DFT results

* ScV3Ru4 [P4/mmm]: r²SCAN elastic stiffness C11 338 GPa, elastic stiffness C12 187 GPa, elastic stiffness C13 147 GPa, elastic stiffness C33 290 GPa, elastic stiffness C44 83.3 GPa, elastic stiffness C66 120 GPa
* Nb2 Ta5 [R3̄m]: PET-OMat-S (machine-learned potential) C44 29.33 GPa, Voigt-Reuss-Hill Poisson ratio ν_VRH 0.432, longitudinal wave velocity of the polycrystalline aggregate 3.903 km s⁻¹, polycrystalline shear wave velocity 1.351 km s⁻¹, Debye temperature derived from elastic moduli 173.7 K
* Co1 Ir1 Rb1 S3 [P2₁/m]: r²SCAN EFG tensor eigenvalue Vzz for Rb -4.78 ×10²¹ V/m², quadrupole asymmetry parameter for rubidium 0.63, magnitude of the Rb quadrupole coupling constant 15.4 MHz, highest Rb NQR frequency 8.21 MHz, EFG tensor eigenvalue Vzz for Co -5.17 ×10²¹ V/m²
* As1 Li1 O6 Te1 [P4₂nm]: DD-r2SCANH with spin-orbit coupling theoretical band gap Eg 3.65 eV
* Al1 W2 [P3̄m1]: BEEF-vdW cell volume per atom 15.8 Å3/atom
* Cd1 In2 S4 [Fd3̄m]: GGA-PBE high-frequency dielectric constant 7.30 [expt.: electronic permittivity = 6.5]
* Ba1 P2 Se8 Sn1 [P3̄]: r2SCAN+rVV10 (remark: without LO-TO splitting) highest-frequency Γ mode without LO–TO splitting 463 cm-1
* Cu1 Ge1 Ta4 [I422]: PBEsol with spin–orbit coupling electron-phonon coupling parameter λep 0.40, relative contribution of the three lowest phonon branches to λ 31 %, superconducting transition temperature 0.24 K, anisotropic Tc 0.27 K, McMillan Tc 0.27 K, Allen-Dynes superconducting critical temperature 0.27 K
* Co1 Ir1 Ni1 [C2/m]: r²SCAN quadrupole asymmetry parameter for cobalt 0.98, magnitude of the Co quadrupole coupling constant 19.4 MHz, highest Co NQR frequency 3.73 MHz, EFG tensor eigenvalue Vzz for Ni -1.66 ×10²¹ V/m², quadrupole asymmetry parameter for nickel 0.57
* Ir1 K3 O6 Pb1 [R3̄c]: r²SCAN EFG tensor eigenvalue Vzz for K 1.53 ×10²¹ V/m², quadrupole asymmetry parameter for potassium 0.87, magnitude of the K quadrupole coupling constant 2.23 MHz, highest K NQR frequency 1.25 MHz, EFG tensor eigenvalue Vzz for Pb -28.6 ×10²¹ V/m², quadrupole asymmetry parameter for lead 0.00
* Au3 Bi4 La3 [I4̄3d], (211) face, Bi termination above La, from the bulk band edges: HSE06 surface electron affinity χ 3.41 eV
* Ca1 Co1 N1 [P4₂/mmc], for T = 300 K: r²SCAN median group velocity of heat-carrying phonons along the direction of lowest thermal conductivity 2.1 km s⁻¹, median relaxation time of heat-carrying phonons along the lowest-κ direction 17 ps
* I2 Li1 Rb1 [Cmcm]: PET-MAD-S 1.6 (machine-learned potential) cell volume per atom 39.8 Å3/atom
* melt-quenched amorphous Si₀.₆₅La₀.₃₅O₀.₄₈N₀.₉: r2SCAN+rVV10 (remark: a learned potential made the glass) minimum thermal conductivity κ_min at 300 K from the Cahill model 1.0 W/m·K, Cahill-Pohl lower limit to the thermal conductivity at high T 1.2 W/m·K, longitudinal sound speed cL 5.91 km s⁻¹, shear sound velocity 3.15 km s⁻¹
* SrCuHg2F8 [P-1]: r2SCAN+U spin splitting between the valence band edges 0.21 eV, CBM offset between the two spin channels 0.06 eV
* Bi2 Ge3 O9 [P6₃/m], -3.6% (112̄0) biaxial strain, out-of-plane dimension fixed: HSE06+D3(BJ) theoretical lowest direct bandgap 4.446 eV
* Ag1 Rb1 Te3 Ti1 [P2₁/m]: r2SCAN+rVV10 avg. Bader vol. (Rb) 28.3 Å³, avg. Bader vol. (Ag) 20.9 Å³, avg. Bader vol. (Ti) 11.3 Å³, avg. Bader vol. (Te) 40.2 Å³
* Sr6Pd5 [Immm]: r²SCAN mean Bader charge on strontium atoms 1.27 e, mean Bader charge on palladium atoms -1.52 e
* Ca1 Co1 P2 Rh1 [I4̄m2]: r²SCAN (remark: metallic, and in good metals electrons carry most of the heat) Pugh's ductility index (B/G) 1.47, longitudinal wave velocity 6.26 km s⁻¹, vt 3.74 km s⁻¹, average acoustic velocity 4.14 km s⁻¹, ΘD 500 K, minimum lattice thermal conductivity κ_min 1.3 W/m·K
* NaHfS2 [R-3m]: HSE06 enthalpy of formation -1.59 eV/atom
* Fe1 Sb1 Se1 [P2₁/c]: r²SCAN specific heat capacity at constant volume cV (T = 298 K) 0.268 J/(g K)
* melt-quenched amorphous Ge₃₅Te₂₇Se₃₈ (at.%): r2SCAN with HSE06's shift (remark: a learned potential made the glass) refractive index (1550 nm) 3.274
* Cu4 Hf3 Zn2 [C2/m]: r²SCAN resistivity × MFP, worst axis 14.5 ×10⁻¹⁶ Ω m²
* C10H22Cl2N2O4 [P-1]: r2SCAN+rVV10 me* (9° from [100]) 1.6 m₀, electron effective mass at 18° from the normal to the ac plane 2.5 m₀, electron effective mass in a direction tilted 9 degrees from the perpendicular to the ab plane 13 m₀
* Ba2 Ni1 O6 Pt1 [P3̄m1]: r2SCAN+U with spin–orbit coupling (remark: The undoped crystal's own electrons and holes change the coefficient by 10 μV/K or more up to 10¹⁹ per cm³ at 900 K, and the second set's often at heavier doping and lower temperature too. Those values, of which some even have their sign reversed, hang on the gap, and on giving electrons and holes the same relaxation time. HSE06 gives these bands a gap of 2.47 eV; The holes are so heavy that they may hop rather than move in bands, which the calculation assumes) number density of carriers of each sign without doping at 600 K 9e+15 cm^-3, number density of carriers of each sign without doping at 900 K 8.6e+17 cm^-3
* Au2AgCuIn2 [P-4m2]: PET-OMat-S (machine-learned potential) lowest ω_opt(Γ) (< 0 if imaginary) 46.70 cm-1
* Ag2 In1 [C2/c]: r²SCAN N(E) within ~0.4 eV of EF 0.269 states/eV per atom
* Ho2NiSn6 [Cmmm], (001) surface, ending in half a plane of Ho2Sn2 over NiSn4: r²SCAN surface formation energy 1.11 J/m2
* Ba1 Fe1 Na2 O8 V2 [C2/m]: r2SCAN+U Weiss constant θ 4.5 K
* substitutional C on the Si site at the WSi₂(110)/Si(001) interface, 2D concentration of 1.12×10¹⁴ atoms per cm²: r²SCAN (remark: another sort of site lies lower; an idealized interface; this method failed its lab check) energy change on moving the impurity from the main interface site to a substitutional site in the silicon interior 0.74 eV, energy change on moving the dopant from the main interface site to the Si lattice site in the seventh atomic layer on the Si side 0.68 eV, energy at the substitutional site in the third Si atomic layer relative to the main interface site 0.00 eV, relative energy (Si site in the 2nd Si atomic layer vs. main interface site) 0.39 eV, ΔE vs. main interface site (Si site, atomic layer 1 of Si) 1.03 eV, energy at an interstitial site in the interface with respect to the main interfacial site -0.70 eV
* Ge1 O8 Sn3 [Immm], Ge-on-Sn antisite, Wyckoff 4f, x = 0.25, y = 0.5, z = 0: r2SCAN with HSE06 band edges unpaired electron count at charge +1 1, unpaired electron count at charge 0 0.00
* As2 Ba5 O2 [Fmmm]: r2SCAN+rVV10 shifted to the HSE06 gap static index of refraction (electronic only) 2.58, high-frequency dielectric constant 6.67, refractive index at a wavelength of 589 nm 2.88, long-wavelength birefringence 0.030, Δn at 589 nm 0.352, optical absorption edge at 1 μm⁻¹ (direct transitions only) 1.46 eV